Calculated properties

1. (211) B2 strontium oxide surface: r2SCAN (remark: perhaps lowered by a distortion) surface energy 0.51 J/m2